First-principles data

| Crystal | Space group | Method | Result |
|---|---|---|---|
| rhombohedral Cs₄La₃USe₈ (cesium lanthanum uranium selenide) | R3̄m | r2SCAN+rVV10 | Bader partial charge averaged over Cs sites 0.77 e; Bader partial charge averaged over La sites 1.85 e; Bader partial charge averaged over U sites 1.86 e; Bader partial charge averaged over Se sites -1.31 e |
| Y4FeBi | C2/c | r2SCAN meta-GGA | Bader partial charge averaged over Y sites 1.10 e; Bader partial charge averaged over Fe sites -2.34 e; Bader partial charge averaged over Bi sites -2.05 e |
| rhombohedral Ba₅H₄S₂ | R3̄m | r2SCAN+rVV10 | Bader partial charge averaged over Ba sites 1.28 e; Bader partial charge averaged over H sites -0.81 e; Bader partial charge averaged over S sites -1.46 e |
| monoclinic MgSn₂Se₄ (magnesium tin selenide) | C2/m | r2SCAN+rVV10 | Bader partial charge averaged over Mg sites 1.67 e; Bader partial charge averaged over Sn sites 0.91 e; Bader partial charge averaged over Se sites -0.87 e |
| FrFeS2 | C2/c | r2SCAN+rVV10 | Bader partial charge averaged over Fr sites 0.84 e; Bader partial charge averaged over Fe sites 1.12 e; Bader partial charge averaged over S sites -0.98 e |
| tetragonal Pd₄Ca₂Ge₃Sb | P4̄m2 | r2SCAN meta-GGA | Bader partial charge averaged over Ca sites 1.46 e; Bader partial charge averaged over Pd sites -0.73 e; Bader partial charge averaged over Ge sites -0.01 e; Bader partial charge averaged over Sb sites 0.03 e |
| CaF | P4/nmm | r2SCAN+rVV10 | Bader partial charge averaged over F sites -0.89 e |
| CuMnCr4S8 | F-43m | r2SCAN meta-GGA | Bader partial charge averaged over Cu sites 0.63 e; Bader partial charge averaged over Mn sites 1.27 e; Bader partial charge averaged over Cr sites 1.40 e; Bader partial charge averaged over S sites -0.94 e |
| Y7CoS5 | Cmcm | r2SCAN meta-GGA | Bader partial charge averaged over Y sites 1.57 e; Bader partial charge averaged over Co sites -2.54 e; Bader partial charge averaged over S sites -1.69 e |
| LiPbBiF8 | I-4 | r2SCAN meta-GGA | Bader partial charge averaged over Li sites 0.92 e; Bader partial charge averaged over Pb sites 2.52 e; Bader partial charge averaged over Bi sites 2.31 e; Bader partial charge averaged over F sites -0.72 e |
| tetragonal Cs₃MnF₅ (cesium manganese fluoride) | I4/mcm | r2SCAN+U | Bader partial charge averaged over Cs sites 0.91 e; Bader partial charge averaged over Mn sites 1.55 e; Bader partial charge averaged over F sites -0.85 e |
| trigonal CrScTeO₆ | P3̄1c | r2SCAN+U | Bader partial charge averaged over Sc sites 2.21 e; Bader partial charge averaged over Cr sites 1.89 e; Bader partial charge averaged over Te sites 3.44 e; Bader partial charge averaged over O sites -1.26 e |
| tetragonal Ca₂PdCu₃Ge₄ (calcium palladium copper germanide) | P4̄m2 | r2SCAN meta-GGA | Bader partial charge averaged over Ca sites 1.42 e; Bader partial charge averaged over Pd sites -0.68 e; Bader partial charge averaged over Cu sites -0.27 e; Bader partial charge averaged over Ge sites -0.33 e |
| cubic V₂MoCr intermetallic | F4̄3m | r2SCAN meta-GGA | Bader partial charge averaged over V sites 0.47 e; Bader partial charge averaged over Mo sites -0.74 e; Bader partial charge averaged over Cr sites -0.20 e |
| tetragonal Mg₂Au₆Al intermetallic | P4₂/mnm | r2SCAN meta-GGA | Bader partial charge averaged over Mg sites 1.65 e; Bader partial charge averaged over Au sites -0.88 e; Bader partial charge averaged over Al sites 1.97 e |
| CaCuSn | Imm2 | r2SCAN meta-GGA | Bader partial charge averaged over Ca sites 1.37 e; Bader partial charge averaged over Cu sites -0.54 e; Bader partial charge averaged over Sn sites -0.82 e |
| monoclinic Sr₃Mg₇In₄ intermetallic | C2/m | r2SCAN meta-GGA | Bader partial charge averaged over Sr sites 1.31 e; Bader partial charge averaged over Mg sites 1.01 e; Bader partial charge averaged over In sites -2.74 e |
| C2H5Cd2N5O8S2 | P-1 | r2SCAN+rVV10 | Bader partial charge averaged over Cd sites 1.43 e; Bader partial charge averaged over C sites 1.70 e; Bader partial charge averaged over O sites -1.41 e; Bader partial charge averaged over N sites -1.12 e; Bader partial charge averaged over H sites 0.49 e; Bader partial charge averaged over S sites 4.07 e |
| rhombohedral NaLi₃MnN₃ (sodium lithium manganese nitride) | R3̄ | r2SCAN meta-GGA | Bader partial charge averaged over Na sites 0.85 e; Bader partial charge averaged over Li sites 0.86 e; Bader partial charge averaged over Mn sites 1.24 e; Bader partial charge averaged over N sites -1.56 e |
| Ag3Sb3O6(PO4)2 | P21/c | r2SCAN meta-GGA | Bader partial charge averaged over Ag sites 0.74 e; Bader partial charge averaged over Sb sites 3.17 e; Bader partial charge averaged over P sites 3.87 e; Bader partial charge averaged over O sites -1.39 e |
| tetragonal SnYOSe₂ | P4/nmm | r2SCAN+rVV10 | Bader partial charge averaged over Y sites 2.16 e; Bader partial charge averaged over Sn sites 1.08 e; Bader partial charge averaged over O sites -1.41 e; Bader partial charge averaged over Se sites -0.91 e |
| rhombohedral Mn₃PtO₈ (manganese platinum oxide) | R3̄m | r2SCAN+U+rVV10 | Bader partial charge averaged over Mn sites 1.99 e; Bader partial charge averaged over Pt sites 1.62 e; Bader partial charge averaged over O sites -0.95 e |
| orthorhombic ScHf₂Cu₄Si₄ (scandium hafnium copper silicide) | Immm | r2SCAN meta-GGA | Bader partial charge averaged over Sc sites 1.53 e; Bader partial charge averaged over Hf sites 1.60 e; Bader partial charge averaged over Cu sites -0.41 e; Bader partial charge averaged over Si sites -0.77 e |
| monoclinic NpBr₃·6H₂O | P2/c | r2SCAN+rVV10 | Bader partial charge averaged over Np sites 2.26 e; Bader partial charge averaged over O sites -1.24 e; Bader partial charge averaged over H sites 0.61 e; Bader partial charge averaged over Br sites -0.71 e |